DFT results

Li₄CaB₂O₆ (Pnnm), positive charge carriers (holes); HSE06+SOC (remark: The holes are so heavy that they may hop rather than move in bands, which the calculation assumes); peak relaxation-time-normalized power factor at 300 K 13 ×10¹⁰ W/(m K² s); peak relaxation-time-normalized power factor at 600 K 15 ×10¹⁰ W/(m K² s); peak relaxation-time-normalized power factor at 900 K 16 ×10¹⁰ W/(m K² s)
Si₇C (P4̄3m), electron transport; HSE06+SOC; peak relaxation-time-normalized power factor at 300 K 2.7 ×10¹⁰ W/(m K² s); peak relaxation-time-normalized power factor at 600 K 12 ×10¹⁰ W/(m K² s); peak relaxation-time-normalized power factor at 900 K 27 ×10¹⁰ W/(m K² s)
Ca3Si9B36C (R3m), holes; r2SCAN+SOC; peak relaxation-time-normalized power factor at 300 K 11 ×10¹⁰ W/(m K² s); peak relaxation-time-normalized power factor at 600 K 18 ×10¹⁰ W/(m K² s); peak relaxation-time-normalized power factor at 900 K 22 ×10¹⁰ W/(m K² s)
Ca3AlAs3 (Pnma), holes; r2SCAN+SOC (remark: The undoped crystal's own electrons and holes change the coefficient by 10 μV/K or more up to 10¹⁸ per cm³ at 900 K, and the second set's often at heavier doping and lower temperature too. Those values hang on the gap, and on giving electrons and holes the same relaxation time. r2SCAN usually makes a gap too narrow. HSE06 gives these bands a gap of 1.26 eV); peak τ-scaled power factor σS²/τ at 300 K under the constraint abs(S) ≥ 100 μV K⁻¹ 3.8 ×10¹⁰ W/(m K² s)
MgCdTe2 (I-42d), electrons; HSE06+SOC; peak relaxation-time-normalized power factor at 300 K 1.6 ×10¹⁰ W/(m K² s); peak relaxation-time-normalized power factor at 600 K 4.3 ×10¹⁰ W/(m K² s); peak relaxation-time-normalized power factor at 900 K 7.6 ×10¹⁰ W/(m K² s)
PtOF₂ (Pca2₁), electron transport; HSE06+SOC; peak relaxation-time-normalized power factor at 300 K 6.1 ×10¹⁰ W/(m K² s); peak relaxation-time-normalized power factor at 600 K 15 ×10¹⁰ W/(m K² s); peak relaxation-time-normalized power factor at 900 K 29 ×10¹⁰ W/(m K² s)
Hf3Ir5B2 (P4/mbm), holes; r2SCAN+SOC (remark: The undoped crystal's own electrons and holes change the coefficient by 10 μV/K or more up to 10²¹ per cm³ at 300 K, up to 10²¹ at 600 K and up to 10²¹ at 900 K, and the second set's often at heavier doping and lower temperature too. Those values, of which some even have their sign reversed, hang on the overlap, and on giving electrons and holes the same relaxation time. r2SCAN can close a real gap. HSE06 gives these bands no gap); peak relaxation-time-normalized power factor at 300 K 3.2e-05 ×10¹⁰ W/(m K² s)
lithium aluminum boride LiAlB₁₄ (Imma), positive charge carriers (holes); HSE06+SOC; peak relaxation-time-normalized power factor at 300 K 14 ×10¹⁰ W/(m K² s); peak relaxation-time-normalized power factor at 600 K 34 ×10¹⁰ W/(m K² s); peak relaxation-time-normalized power factor at 900 K 50 ×10¹⁰ W/(m K² s)
rock-salt PbTe, electron transport; HSE06+SOC; peak relaxation-time-normalized power factor at 300 K 5.1 ×10¹⁰ W/(m K² s); peak relaxation-time-normalized power factor at 600 K 21 ×10¹⁰ W/(m K² s); peak relaxation-time-normalized power factor at 900 K 50 ×10¹⁰ W/(m K² s)
CuN3 (I41/amd), electrons; r2SCAN+SOC (remark: The undoped crystal's own electrons and holes change the coefficient by 10 μV/K or more up to 10¹⁸ per cm³ at 900 K, and the second set's often at heavier doping and lower temperature too. Those values hang on the gap, and on giving electrons and holes the same relaxation time. r2SCAN usually makes a gap too narrow. HSE06 gives these bands a gap of 2.03 eV); peak relaxation-time-normalized power factor at 300 K 14 ×10¹⁰ W/(m K² s); peak relaxation-time-normalized power factor at 600 K 35 ×10¹⁰ W/(m K² s); peak relaxation-time-normalized power factor at 900 K 50 ×10¹⁰ W/(m K² s)
mercury beryllium telluride HgBeTe₂ (Cm), electron transport; HSE06+SOC; peak relaxation-time-normalized power factor at 300 K 13 ×10¹⁰ W/(m K² s); peak relaxation-time-normalized power factor at 600 K 39 ×10¹⁰ W/(m K² s); peak relaxation-time-normalized power factor at 900 K 67 ×10¹⁰ W/(m K² s)
HfGeSe (P4/nmm), positive charge carriers (holes); HSE06+SOC; peak relaxation-time-normalized power factor at 300 K 70 ×10¹⁰ W/(m K² s)
15R-ZnS (R3m), positive charge carriers (holes); HSE06+SOC; peak relaxation-time-normalized power factor at 600 K 26 ×10¹⁰ W/(m K² s); peak relaxation-time-normalized power factor at 900 K 46 ×10¹⁰ W/(m K² s)
Sr2ZnWO6 (P21/c), holes; r2SCAN+SOC; peak relaxation-time-normalized power factor at 300 K 37 ×10¹⁰ W/(m K² s); peak relaxation-time-normalized power factor at 600 K 65 ×10¹⁰ W/(m K² s); peak relaxation-time-normalized power factor at 900 K 72 ×10¹⁰ W/(m K² s)
barium silicide Ba₂Si (Pnma), positive charge carriers (holes); r2SCAN+SOC (remark: The undoped crystal's own electrons and holes change the coefficient by 10 μV/K or more up to 10¹⁸ per cm³ at 300 K, up to 10¹⁹ at 600 K and up to 10²⁰ at 900 K, and the second set's often at heavier doping and lower temperature too. Those values, of which some even have their sign reversed, hang on the gap, and on giving electrons and holes the same relaxation time. r2SCAN usually makes a gap too narrow. HSE06 gives these bands a gap of 0.32 eV); peak τ-scaled power factor σS²/τ at 300 K under the constraint abs(S) ≥ 100 μV K⁻¹ 3.9 ×10¹⁰ W/(m K² s)
Ga₂TeS₂ (I4₁md), positive charge carriers (holes); HSE06+SOC; peak relaxation-time-normalized power factor at 300 K 14 ×10¹⁰ W/(m K² s); peak relaxation-time-normalized power factor at 600 K 20 ×10¹⁰ W/(m K² s); peak relaxation-time-normalized power factor at 900 K 23 ×10¹⁰ W/(m K² s)
Ca2Bi (I4/mmm), holes; HSE06+SOC; peak relaxation-time-normalized power factor at 300 K 12 ×10¹⁰ W/(m K² s); peak relaxation-time-normalized power factor at 600 K 22 ×10¹⁰ W/(m K² s); peak relaxation-time-normalized power factor at 900 K 22 ×10¹⁰ W/(m K² s)
Ba3(BO3)P (P63/mmc), holes; r2SCAN+SOC; peak relaxation-time-normalized power factor at 300 K 25 ×10¹⁰ W/(m K² s); peak relaxation-time-normalized power factor at 600 K 39 ×10¹⁰ W/(m K² s)
sodium thallium oxide NaTlO₂ (R3̄m), electron transport; r2SCAN+SOC (remark: The undoped crystal's own electrons and holes change the coefficient by 10 μV/K or more up to 10¹⁸ per cm³ at 900 K, and the second set's often at heavier doping and lower temperature too. Those values hang on the gap, and on giving electrons and holes the same relaxation time. r2SCAN usually makes a gap too narrow. HSE06 gives these bands a gap of 1.80 eV); peak relaxation-time-normalized power factor at 300 K 2.1 ×10¹⁰ W/(m K² s); peak relaxation-time-normalized power factor at 600 K 5.7 ×10¹⁰ W/(m K² s); peak relaxation-time-normalized power factor at 900 K 10 ×10¹⁰ W/(m K² s)
zinc aluminum selenide Zn₃Al₂Se₆ (R3), electron transport; HSE06+SOC; peak relaxation-time-normalized power factor at 300 K 1.7 ×10¹⁰ W/(m K² s); peak relaxation-time-normalized power factor at 600 K 4.6 ×10¹⁰ W/(m K² s); peak relaxation-time-normalized power factor at 900 K 14 ×10¹⁰ W/(m K² s)
Y(NO3)3 (P21/c), holes; r2SCAN+SOC (remark: The holes are so heavy that they may hop rather than move in bands, which the calculation assumes); peak relaxation-time-normalized power factor at 300 K 5.4 ×10¹⁰ W/(m K² s); peak relaxation-time-normalized power factor at 600 K 5.9 ×10¹⁰ W/(m K² s); peak relaxation-time-normalized power factor at 900 K 5.5 ×10¹⁰ W/(m K² s)
Ag8Te3Se (P1), electrons; HSE06+SOC; peak relaxation-time-normalized power factor at 300 K 2.0 ×10¹⁰ W/(m K² s); peak relaxation-time-normalized power factor at 600 K 5.1 ×10¹⁰ W/(m K² s); peak relaxation-time-normalized power factor at 900 K 8.9 ×10¹⁰ W/(m K² s)
SnSrSi₃O₉ (P6̄c2), positive charge carriers (holes); HSE06+SOC; peak relaxation-time-normalized power factor at 300 K 12 ×10¹⁰ W/(m K² s); peak relaxation-time-normalized power factor at 600 K 18 ×10¹⁰ W/(m K² s); peak relaxation-time-normalized power factor at 900 K 21 ×10¹⁰ W/(m K² s)
Ba₃As₂P (P6̄2m), positive charge carriers (holes); r2SCAN+SOC (remark: The undoped crystal's own electrons and holes change the coefficient by 10 μV/K or more up to 10¹⁸ per cm³ at 600 K and up to 10²⁰ at 900 K, and the second set's often at heavier doping and lower temperature too. Those values, of which some even have their sign reversed, hang on the gap, and on giving electrons and holes the same relaxation time. r2SCAN usually makes a gap too narrow. HSE06 gives these bands a gap of 0.91 eV); peak relaxation-time-normalized power factor at 300 K 6.6 ×10¹⁰ W/(m K² s); peak relaxation-time-normalized power factor at 600 K 17 ×10¹⁰ W/(m K² s); peak relaxation-time-normalized power factor at 900 K 22 ×10¹⁰ W/(m K² s)
zirconium titanium palladium antimonide Zr₂TiPd₄Sb₄ (I4̄2m), electron transport; HSE06+SOC; peak τ-scaled power factor σS²/τ at 300 K under the constraint abs(S) ≥ 100 μV K⁻¹ 12 ×10¹⁰ W/(m K² s)
bismuth molybdenum oxide Bi₂MoO₆ (Pca2₁), electron transport; HSE06+SOC; peak relaxation-time-normalized power factor at 300 K 7.0 ×10¹⁰ W/(m K² s); peak relaxation-time-normalized power factor at 600 K 15 ×10¹⁰ W/(m K² s); peak relaxation-time-normalized power factor at 900 K 19 ×10¹⁰ W/(m K² s)
half-Heusler CuMgSb, positive charge carriers (holes); HSE06+SOC; peak relaxation-time-normalized power factor at 300 K 1.1 ×10¹⁰ W/(m K² s); peak relaxation-time-normalized power factor at 600 K 4.9 ×10¹⁰ W/(m K² s); peak relaxation-time-normalized power factor at 900 K 11 ×10¹⁰ W/(m K² s)
Hf3O3N2 (Cmc21), holes; HSE06+SOC; peak relaxation-time-normalized power factor at 300 K 15 ×10¹⁰ W/(m K² s); peak relaxation-time-normalized power factor at 600 K 22 ×10¹⁰ W/(m K² s); peak relaxation-time-normalized power factor at 900 K 23 ×10¹⁰ W/(m K² s)
barium phosphide BaP₂ (P2₁/c), electron transport; HSE06+SOC; peak relaxation-time-normalized power factor at 300 K 5.8 ×10¹⁰ W/(m K² s); peak relaxation-time-normalized power factor at 600 K 14 ×10¹⁰ W/(m K² s); peak relaxation-time-normalized power factor at 900 K 22 ×10¹⁰ W/(m K² s)
lead zirconium oxide PbZr₃O₇ (P2₁/m), electron transport; HSE06+SOC; peak relaxation-time-normalized power factor at 300 K 4.2 ×10¹⁰ W/(m K² s); peak relaxation-time-normalized power factor at 600 K 8.3 ×10¹⁰ W/(m K² s); peak relaxation-time-normalized power factor at 900 K 11 ×10¹⁰ W/(m K² s)
NaBr·2H₂O (P2₁/c), positive charge carriers (holes); HSE06+SOC (remark: The holes are so heavy that they may hop rather than move in bands, which the calculation assumes); peak relaxation-time-normalized power factor at 300 K 3.3 ×10¹⁰ W/(m K² s); peak relaxation-time-normalized power factor at 600 K 3.2 ×10¹⁰ W/(m K² s); peak relaxation-time-normalized power factor at 900 K 3.2 ×10¹⁰ W/(m K² s)
ordered GeSe₀.₇₅S₀.₂₅ (P1̄), positive charge carriers (holes); r2SCAN+SOC (remark: The undoped crystal's own electrons and holes change the coefficient by 10 μV/K or more up to 10¹⁸ per cm³ at 900 K, and the second set's often at heavier doping and lower temperature too. Those values hang on the gap, and on giving electrons and holes the same relaxation time. r2SCAN usually makes a gap too narrow. HSE06 gives these bands a gap of 1.43 eV); peak τ-scaled power factor σS²/τ at 300 K under the constraint abs(S) ≥ 100 μV K⁻¹ 11 ×10¹⁰ W/(m K² s)